Computed values

Calculations on Cu5FeGa4Rh2O13 (space group P-6m2, No. 187) with r2SCAN+U+rVV10 yield a conventional cell volume (25 atoms) of 278.5 Å³. Calculations on PbLu15W7ReO48 (space group P1, No. 1) with r2SCANh yield a conventional cell volume of 866.2 Å³ and a number of formula units Z of 1. Calculations on Th2SnO2 (space group I4/mmm, No. 139) with PBEsol yield a conventional cell volume (10 atoms) of 201.5 Å³ and a volume per atom of 20.15 Å³. With r²SCAN, we obtain for Ca8H (space group Fm-3m) a conventional cell volume of 1331 Å³ and a number of formula units Z of 4. With HSE06, we obtain for silicon monoselenide (space group Cmc2_1, No. 36) a conventional cell volume (Z = 4) of 218.6 Å³. With PET-OMat-S (machine-learned potential), we obtain for Pt8Ag (space group I4/mmm) a conventional cell volume (Z = 2) of 283.8 Å³. With r2SCAN+U, we obtain for RbAgFeF6 (space group P-42_1m, No. 113) a conventional cell volume of 293.6 Å³, a number of formula units Z of 2 and a volume per atom of 16.31 Å³. With r²SCAN, we obtain for KLaTe4 (space group P4/nbm, No. 125) a conventional cell volume of 439.8 Å³, a number of atoms in the cell of 12 and a volume per atom of 36.65 Å³. With r2SCAN+rVV10, we obtain for KTmS2 (space group R-3m, No. 166) a conventional cell volume (hexagonal axes, 12 atoms) of 295.6 Å³. With MACE-MPA-0+D3(BJ) (machine-learned potential), we obtain for ZrSn2S3Se3 (space group Cm) a conventional cell volume (Z = 2) of 433.1 Å³. With PBEsol, we obtain for ZrTi3B2 (space group Cm) a conventional cell volume (12 atoms) of 163.5 Å³ and a volume per atom of 13.63 Å³. Calculations on ScHfNi2 (space group Cmmm, No. 65) with PBEsol yield a conventional cell volume (Z = 2) of 122.9 Å³. With PBEsol, we obtain for enargite-type copper thiophosphate a conventional cell volume of 267.5 Å³, a number of atoms in the cell of 16 and a volume per atom of 16.72 Å³. With PBEsol, we obtain for La2Pt3ZnSb4 (space group P-4m2) a conventional cell volume (Z = 1) of 226.3 Å³. With HSE06+D3(BJ), we obtain for InGaBi2S2 (space group Cm, No. 8) a conventional cell volume (12 atoms) of 317.3 Å³. With PBE, we obtain for CaRh2As2 (space group I4/mmm, No. 139) a conventional cell volume (Z = 2) of 188.9 Å³. With r²SCAN, we obtain for Sr4IrBi (space group C2/c, No. 15) a conventional cell volume of 877.9 Å³, a number of formula units Z of 4 and a volume per atom of 36.58 Å³. With r²SCAN, we obtain for ScZrZn6 (space group P-6m2, No. 187) a conventional cell volume (Z = 1) of 128.2 Å³. With r²SCAN, we obtain for Ti2CrMnO8 (space group Cm, No. 8) a conventional cell volume (24 atoms) of 272.4 Å³ and a volume per atom of 11.35 Å³. Calculations on HgZn4SeTe4 (space group Cm, No. 8) with r2SCAN+rVV10 yield a conventional cell volume of 560.8 Å³, a number of formula units Z of 2 and a volume per atom of 28.04 Å³. Calculations on Lu2NBi (space group P4/nmm, No. 129) with PBEsol yield a conventional cell volume of 169.7 Å³ and a number of atoms in the cell of 8. Calculations on osmium (space group P6_3/mmc, No. 194) with PBEsol yield a conventional cell volume of 27.77 Å³ and a number of atoms in the cell of 2. With r²SCAN, we obtain for Mg4RhPd2Ag (space group R-3m, No. 166) a conventional cell volume (hexagonal axes, Z = 3) of 381.4 Å³ and a volume per atom of 15.89 Å³. With CHGNet 0.3.0 (machine-learned potential), we obtain for NaCuSe (space group P4/nmm, No. 129) a conventional cell volume of 115.0 Å³ and a number of atoms in the cell of 6.